DFT results

crystal, symmetry, case, method, remark, result
SrSn2As2, R-3m, -, r2SCAN with spin–orbit coupling, "The undoped crystal's own electrons and holes change the coefficient by 10 μV/K or more up to 10¹⁹ per cm³ at 300 K, up to 10²⁰ at 600 K and up to 10²⁰ at 900 K, and the second set's often at heavier doping and lower temperature too. Those values, of which some even have their sign reversed, hang on the gap, and on giving electrons and holes the same relaxation time. r2SCAN usually makes a gap too narrow. HSE06 gives these bands a gap of 0.03 eV", σ/τ at zero doping and T = 300 K 0.77 ×10¹⁸ per Ω m s; σ/τ at zero doping and T = 600 K 3.9 ×10¹⁸ per Ω m s; σ/τ at zero doping and T = 900 K 8.8 ×10¹⁸ per Ω m s
orthorhombic Ca2Si(001)/ferroelectric orthorhombic HfO2(110) heterojunction, -, -, r2SCAN+rVV10 with HSE06 band edges, -, band offset VBM(Ca2Si) − VBM(HfO2) 5.08 eV; band offset CBM(Ca2Si) − CBM(HfO2) -0.287 eV
Lu4Zr3O12, P-1, -, r²SCAN, -, wavenumber of the most intense Raman band 680 1/cm; percentage of the total Raman spectral area in the strongest line 13; scattering efficiency of the most intense Raman band 55 ×10⁻⁹ per cm per sr; total Raman efficiency S_tot 430 ×10⁻⁹ per cm per sr; mean ε∞ 4.30
Hf2VZn(110) surface, P4/mmm, t_film = 20.8 Å, HSE06, -, "near-Fermi-level density of states (DOS, window half-width ≈ 0.2 eV) 0.466 states/eV per atom; spin polarisation of the electronic states near the Fermi level -19.78 %; maximum local spin moment 2.376 μB"
MnCoGe, P3m1, absolute temperature 300 K, r²SCAN, -, 100 × F_cubic/F_harmonic at classical thermal displacements 19; four-phonon percentage of the total scattering rate of heat-carrying phonons 8; percentage contribution of tunneling to thermal conductivity 8
β-beryllium oxide, -, electron transport, HSE06 with spin–orbit coupling, -, "Seebeck coefficient (1e+18 cm⁻³ doping, 600 K) -513 μV/K; Seebeck coefficient (1e+19 cm⁻³ doping, 600 K) -317 μV/K; Seebeck coefficient (1e+20 cm⁻³ doping, 600 K) -139 μV/K"
Ca3MgSe4, P4/mmm, holes, r2SCAN with spin–orbit coupling, -, "Seebeck coefficient (1e+18 cm⁻³ doping, 300 K) 484 μV/K; Seebeck coefficient (1e+19 cm⁻³ doping, 300 K) 292 μV/K; Seebeck coefficient (1e+20 cm⁻³ doping, 300 K) 125 μV/K; Seebeck coefficient (1e+21 cm⁻³ doping, 300 K) 26 μV/K"
Nb4VS8, P63/mmc, -, r²SCAN, -, ΔEf -1.4 eV atom⁻¹
LaCuO3, Ama2, -, revPBE0, -, K0 121 GPa
ScRhGa, P-62m, -, r²SCAN, -, reflectivity at 450 nm 54 %; reflectivity at 550 nm 48 %; reflectivity at 633 nm 42 %; reflectivity at 650 nm 44 %
Cd2Pb3S3Se2, R-3m, -, PET-OMat-S (machine-learned potential), -, polycrystalline shear modulus in the Voigt-Reuss-Hill approximation 20.05 GPa; isotropic Young's modulus in the Voigt–Reuss–Hill (VRH) scheme 53.66 GPa; elastic constant C11 78.63 GPa; elastic constant C12 43.21 GPa; elastic constant C13 43.36 GPa; elastic constant C33 81.19 GPa
Ba4Mn3TiO12, R-3m, absolute temperature 300 K, r2SCAN+U, -, phonon thermal conductivity along the a axis 4.8 W m-1 K-1; κ_lat (b axis) 4.8 W m-1 K-1; lattice thermal conductivity κl in the c direction 6.0 W m-1 K-1
V3Cr3C, Fd-3m, -, r²SCAN, -, K0 258 GPa
LaB2O4Cl, P-1, absolute temperature 600 K, r²SCAN, -, median velocity of phonons carrying heat along the best-conducting direction 4.5 km/s; median heat-carrier lifetime in the most thermally conductive direction 0.43 ps
SrZn2Ga6, P4/mmm, -, r²SCAN, -, width of the hyperbolic region 0.27 eV; average interband ε₂ between 800 and 2500 nm 46
KHI2, I4/mcm, "(001) biaxial strain, ε = -1.5%", GGA-PBEsol, -, "lowest zone-center optical phonon frequency (negative if imaginary) 25.32 1/cm; ⟨ε∞⟩ 3.718; n_avg (long-wavelength limit, mean over directions) 1.928; birefringence Δn (ne − no) -0.322"